Calculated properties

1. Co2FeSi [Fm-3m]: DFT (LDA) volume of the conventional unit cell 165.3 Å³, number of formula units Z 4, volume per atom 10.33 Å³
2. tetragonal Zn3CdO4 [P-4m2]: r2SCAN-L volume of the conventional unit cell 104.2 Å³, number of formula units Z 1
3. trigonal Al4AuNi [P3m1]: DFT (r2SCAN) volume of the conventional unit cell 89.52 Å³, number of atoms in the cell 6
4. monoclinic PbZnCu2O4 [C2/m]: PET-MAD-S 1.6 (machine-learned potential) volume of the conventional unit cell (16 atoms) 214.0 Å³, volume per atom 13.37 Å³